DFT results

Compound & Space group & Functional & Unit cell volume [Å³] & Number of formula units Z \\
\hline
ScPd4Au & Cmmm & r2SCAN & 190.4 & 2 \\